Calculated properties

Compound & Symmetry & System & Method & Result \\
\hline
SbS2 & C2/m & Rh on Sb's site & the study of a defect (r²SCAN+rVV10, against HSE06's band edges) & defect's formation energy in mid-gap, under the growth that favours it 1.24 eV \\
GaAsSe & Pbam & H interstitial defect & the study of a defect (r²SCAN+rVV10, against HSE06's band edges) & defect's formation energy in mid-gap, under the growth that favours it 1.43 eV \\
rhombohedral LaAlO3 & - & Ag interstitial defect & the study of a defect (r²SCAN, against HSE06's band edges) & defect's formation energy in mid-gap, under the growth that favours it 8.19 eV; interstitial's formation energy in mid-gap, from its element 8.19 eV \\
Bi3InO6 & R-3 & interstitial Fe & the study of a defect (r²SCAN, against HSE06's band edges) & defect's formation energy in mid-gap, under the growth that favours it 1.70 eV; interstitial's formation energy in mid-gap, from its element 0.69 eV \\
Ga4Sb3As & P-43m & interstitial Cd & the study of a defect (r²SCAN+rVV10, against HSE06's band edges) & defect's formation energy in mid-gap, under the growth that favours it 1.87 eV; interstitial's formation energy in mid-gap, from its element 1.87 eV \\
ZB InP & - & Cr-on-In substitution & the study of a defect (r²SCAN, against HSE06's band edges) & defect's formation energy in mid-gap, under the growth that favours it 1.52 eV \\
ZnInGaO4 & R3m & Cr-on-Ga substitution & the study of a defect (r²SCAN, against HSE06's band edges) & defect's formation energy in mid-gap, under the growth that favours it 0.57 eV \\
Wadsley–Roth Nb9VO25 & - & Sb-on-vanadium substitution & the study of a defect (r²SCAN, against HSE06's band edges) & defect's formation energy in mid-gap, under the growth that favours it 0.64 eV \\